At the r²SCAN level, HfIr3 (space group P63/mmc) shows a conventional cell volume of 245.1 Å³ and a number of formula units Z of 4.